First-principles data

With HSE, we obtain for a triclinic Cs2 In2 O16 Te6(11-1) slab (space group P-1) (terminated by O over O (out of CsO2), CsO (out of CsO2) and Te, from the bulk band edges) a conduction band minimum below the vacuum level of 2.3 eV.
Calculations on LiPuBr6 (space group C2/m) with r²SCAN+rVV10 shifted to the HSE06 gap yield a refractive index (589 nm, 23° from c) of 1.95, a real part of the refractive index at 589 nm with the electric field 28° off the b axis of 2.28 and a 589 nm refractive index along an indicatrix axis inclined at 43° to a of 2.35.